Calculated properties

Q: What does r2SCAN + spin-orbit coupling give for Bi2PrO4Br [P4/mmm]?
A: The thermopower of the undoped material at 900 K assuming DOS-proportional scattering is -810 μV/K.

Task: estimate the r2SCAN + spin-orbit coupling result for holes in Mg2TiGeN4 [Pmn21].
Answer: peak relaxation-time-normalized power factor at 300 K 12 ×10¹⁰ W/(m K² s), peak relaxation-time-normalized power factor at 600 K 28 ×10¹⁰ W/(m K² s) and peak relaxation-time-normalized power factor at 900 K 34 ×10¹⁰ W/(m K² s)